With r2SCAN+U, we obtain for βII-Li2MnSiO4 a switching barrier upper bound of 160 meV/atom, a polar well depth upper bound of 160 meV/atom and a non-polar reference's energy above the crystal of 160 meV/atom.